Calculated properties

formula & space group & method & result \\
\hline
Ir$_{2}$NiW & No. 139 & DFT (r2SCAN) & cell volume V (Z = 2) 109.7 Å³ \\
C$_{2}$H$_{6}$Hg & No. 14 & HSE06+D3 & unit cell volume (18 atoms) 203.1 Å³; volume per atom 11.29 Å³ \\
Fe2Pt & I41/amd & DFT (r2SCAN) & cell volume V 321.1 Å³; number of atoms in the cell 24 \\
θ-Al2Cu & I4/mcm & DFT-LDA & volume of the unit cell 168.4 Å³; number of atoms in the cell 12 \\
Na$_{2}$HOCl & No. 11 & PBEsol+D3 & unit cell volume (Z = 2) 145.3 Å³ \\
Cu2Zn3Ga3 & R32 & PET-OMAD-S (machine-learned potential) & unit cell volume (hexagonal axes) 341.7 Å³; number of atoms in the cell 24 \\
BiKN$_{2}$ & No. 227 & DFT (PBEsol) & cell volume 868.7 Å³; number of formula units Z 8 \\
HfTi2Ag2NiAl3 & Amm2 & AM05 & unit cell volume (Z = 2) 286.8 Å³; volume per atom 15.93 Å³ \\
Ca$_{2}$GeS$_{3}$ & No. 71 & DFT (r2SCAN) & cell volume (12 atoms) 266.5 Å³; volume per atom 22.21 Å³ \\
α-MoSi$_{2}$ & - & hybrid DFT (HSE06) & cell volume V (6 atoms) 79.38 Å³ \\
NiLa$_{2}$S$_{4}$ & No. 69 & hybrid DFT (HSE06) & unit cell volume 605.7 Å³; number of formula units Z 4 \\
MoSnS$_{4}$ & No. 8 & PBE+D3(BJ) & volume of the unit cell 234.1 Å³; number of formula units Z 2 \\
GaAlAg$_{2}$Sc$_{2}$ & No. 38 & hybrid DFT (HSE06) & unit cell volume 225.5 Å³; number of atoms in the cell 12 \\
MgAs$_{2}$ & No. 98 & DFT-LDA & volume of the unit cell (Z = 4) 275.2 Å³ \\
BaS$_{2}$O$_{6}$ & No. 146 & r2SCAN+D3(BJ) & volume of the conventional unit cell (hexagonal axes) 509.7 Å³; number of atoms in the cell 27 \\
A15 Nb3Al & Pm-3n & DFT (r2SCAN) & unit cell volume (8 atoms) 139.1 Å³; volume per atom 17.39 Å³ \\
Pd$_{6}$Ge$_{2}$Sb & No. 189 & DFT (r2SCAN) & conventional cell volume (9 atoms) 143.2 Å³; volume per atom 15.91 Å³ \\
BaCa3O4 & P63/mmc & DFT (r2SCAN) & cell volume V 253.6 Å³; number of formula units Z 2 \\
MnP-type PdSi & - & r2SCAN+rVV10 & conventional cell volume (8 atoms) 117.1 Å³ \\
Bi$_{2}$SrTe$_{4}$ & No. 166 & r2SCAN+rVV10 & unit cell volume (hexagonal axes) 751.2 Å³; number of atoms in the cell 21 \\
Sc2Co9Ga & P4/mmm & DFT (PBEsol) & volume of the unit cell 142.4 Å³; number of formula units Z 1; volume per atom 11.87 Å³ \\
Zr4TcB2As & P4/mbm & DFT (r2SCAN) & unit cell volume 259.7 Å³; number of formula units Z 2 \\
Sb$_{4}$P$_{2}$TeS$_{3}$ & No. 8 & r2SCAN+D3(BJ) & volume of the unit cell 501.2 Å³; number of formula units Z 2 \\
VNiSi & Pnma & DFT (PBEsol) & conventional cell volume (Z = 4) 142.4 Å³ \\